{"compound": "CrIr2Rh", "space_group": "P4/mmm", "method": "PBEsol", "remark": "another spin order may be lower", "magnetic moment [μB/formula unit]": 1.15}
{"compound": "BaCa2RuFe2O9", "space_group": "P3m1", "method": "PBEsol", "remark": "another spin order may be lower", "magnetic moment [μB per formula unit]": 9.48}
{"compound": "K4BN2Cl", "space_group": "P-1", "method": "r2SCAN", "magnetic moment per formula unit [μB]": 0.00}
{"compound": "cubic WBa₂LiO₆", "space_group": "Fm3̄m", "method": "r2SCAN", "total spin moment [μB per formula unit]": 1.0}
{"compound": "monoclinic Hg₅Sm₃Li₈", "space_group": "C2", "method": "r2SCAN", "remark": "4f moments left out", "total spin moment per formula unit [μB]": 0.00}
{"compound": "rhombohedral NiCaO₃", "space_group": "R3̄c", "method": "r2SCAN+U", "magnetic moment [μB/formula unit]": 0.00}
{"compound": "orthorhombic Mn₄C₃O", "space_group": "Cmmm", "method": "PBEsol", "remark": "another spin order may be lower", "total spin moment [μB per formula unit]": 8.99}
{"compound": "CaNiSi2O6", "space_group": "C2/c", "method": "HSE06", "net magnetic moment [μB per formula unit]": 0.00}
{"compound": "rhombohedral NiAlPr₂O₆", "space_group": "R3̄", "method": "HSE06", "remark": "another spin order may be lower", "magnetic moment per formula unit [μB]": 5.0}
{"compound": "tetragonal NiPd₂P", "space_group": "I4̄", "method": "PBE", "total spin moment [μB/formula unit]": 0.00}
{"compound": "orthorhombic NbFeO₄", "space_group": "Pmmn", "method": "r2SCAN+U", "total magnetic moment per formula unit [μB]": 0.00}
{"compound": "TiSiO4", "space_group": "Cmcm", "method": "r2SCAN", "magnetic moment [μB per formula unit]": 0.00}